First-principles data

* beta-pyrochlore CsO6Os2: revPBE+D3 magnetic moment per formula unit 0.00 μB
* VCo2Ga4 (R-3m): DFT (r2SCAN) magnetic moment per formula unit 0.00 μB
* O9S3V (Cc, monoclinic): r2SCAN+U magnetic moment per formula unit 0.00 μB
* Mg5NbRh6 (P-3m1, trigonal): DFT (r2SCAN) magnetic moment per formula unit 0.00 μB
* IrO3 (R-3c, rhombohedral): DFT (r2SCAN) magnetic moment per formula unit 0.00 μB
* Au4Bi2O5 (Pnna, orthorhombic): DFT (r2SCAN) magnetic moment per formula unit 0.00 μB
* Al3La4Mg2Pd (Immm, orthorhombic): DFT (r2SCAN) magnetic moment per formula unit 0.00 μB
* Co5Mn4 (I4/mmm, tetragonal): hybrid DFT (HSE06) (remark: another spin order may be lower) magnetic moment per formula unit 24.09 μB
* GaMn2Se8V2 (Imm2, orthorhombic): DFT (r2SCAN) magnetic moment per formula unit 11.00 μB
* Pt2Re2SbSn (R3m, rhombohedral): SCAN (remark: another spin order may be lower) magnetic moment per formula unit 2.78 μB
* MoNi4 (I4/m, tetragonal): DFT (r2SCAN) magnetic moment per formula unit 0.00 μB
* CrLiSSe (R3m, rhombohedral): AM05 (remark: another spin order may be lower) magnetic moment per formula unit 3.0 μB
* CGaTi2V (P4/mmm, tetragonal): DFT (r2SCAN) magnetic moment per formula unit 0.00 μB
* GaTaV2 (P4/mmm, tetragonal): DFT (r2SCAN) magnetic moment per formula unit 0.00 μB
* CrO3Sc (R-3, rhombohedral): r2SCAN+rVV10 magnetic moment per formula unit 0.00 μB
* Fe2MnNi3Pd2 (Pmm2, orthorhombic): DFT-LDA (remark: not the ground state) magnetic moment per formula unit 12.17 μB